Computed values

InGa₃Te₂Se₂ (P3m1, No. 156) | PBE+D3(BJ) | cell volume V: 225.3 Å³ | number of formula units Z: 1
Hg₃SSe₂ (Cmc2₁, No. 36) | HSE06 | conventional cell volume: 681.8 Å³ | number of formula units Z: 4
FeSbF₈ (Cmme, No. 67) | PBE | conventional cell volume: 728.0 Å³ | number of atoms in the cell: 40
WTiO4 (P-421m) | PBE | cell volume (12 atoms): 133.2 Å³
ZrNbSi₂Bi₂ (P4mm, No. 99) | PET-MAD-S 1.6 (machine-learned potential) | conventional cell volume (6 atoms): 123.5 Å³
FeB (Cmcm, No. 63) | LDA | conventional cell volume: 60.59 Å³ | number of atoms in the cell: 8
CoPdZn2N (P4/mmm) | HSE06 | conventional cell volume: 60.69 Å³ | number of atoms in the cell: 5
SrTiZn₄Sb₄ (P2/m, No. 10) | PBEsol | unit cell volume (Z = 1): 222.8 Å³